compound & space group & case & functional & remark & result & experiment \\
\hline
ScAg8In2 & C2/m & - & DFT-r2SCAN & - & absorption of a small sphere in water (400 to 700 nm) 14 μm²/μm³; absorption of a small sphere in water (700 to 1350 nm) 3.5 μm²/μm³ & - \\
GeVTe₆ & C2/m & - & r2SCAN+rVV10 & - & quadrupole coupling size (V) 3.09 MHz; highest NQR line (V) 0.651 MHz & - \\
Ge₂As₂Se₅ & P3̄m1 & - & r2SCAN+rVV10 & - & density 5.64 g/cm³; energy above competing phases 98 meV/atom; cohesive energy 3.21 eV/atom & - \\
D-type Tm₂S₃ & - & - & DFT-r2SCAN & 4f levels left out & energy above hull 13 meV/atom; density 6.34 g/cm³ & Tm2S3 (new type): density = 6.06 g/cm³ (phase obtained by shock compression) \\
Pd₂Mg₃Sr & P6/mmm & - & DFT-r2SCAN & - & width of hyperbolic range 0.00 eV; mean interband ε2 from 800 to 2500 nm 32 & - \\
GaIn₃P₄ & P4̄3m & gallium vacancy (V_{Ga}) & r2SCAN with HSE06 band edges & - & zero phonon line (hole capture at charge -3) 0.91 eV; relaxation energy (hole capture at charge -3) 0.14 eV; mean phonon energy (hole capture at charge -3) 19 meV; emission peak if radiative (hole capture at charge -3) 0.77 eV & - \\
La₂NBr₂F & Ibam & zirconium substituting for lanthanum (Zr_{La}), in the growth that favours it most & r2SCAN with HSE06 band edges & further charges may be stable & formation energy with Fermi level at valence band top (charge +1) -0.92 eV; formation energy with Fermi level at valence band top (charge 0) 2.08 eV; formation energy with Fermi level at valence band top (charge -1) 6.44 eV & - \\
Ir₄RhLa₈ & R3̄m & - & DFT-r2SCAN & - & electrons per atom (filled shells, La 5d) 2.0; band centre from the Fermi level (filled shells, La 5d) -2.23 eV; electrons per atom (filled shells, La 4f) 0.2; band centre from the Fermi level (filled shells, La 4f) -2.15 eV; electrons per atom (filled shells, Rh 4d) 8.4; band centre from the Fermi level (filled shells, Rh 4d) -2.11 eV & - \\
SrCaAl2Si2N6 & P1 & at 600 K & DFT-r2SCAN & - & median free path (heat carriers) 53 nm; median speed (heat carriers) 4.6 km/s; median lifetime (heat carriers) 8.4 ps & - \\
InAuNb₆ & Pm3̄ & - & DFT-r2SCAN & - & energy of formation -0.08 eV per atom & - \\
Mn3FeSi6 & Pcc2 & double counting: fixed, bands: pbesol, kelvin: 600 & PBEsol+DMFT at 600 K with a fixed double counting, paramagnetic & - & paramagnet's gap by DMFT 0.0 eV; paramagnet's largest lasting local moment along one axis by DMFT 1.83 μB; largest instantaneous local moment along one axis by DMFT 2.43 μB & - \\
Pb4Bi2Te7 & R-3m & neutral Te vacancy & r2SCAN+rVV10 & - & change of the net moment by a vacancy 0.00 μB & - \\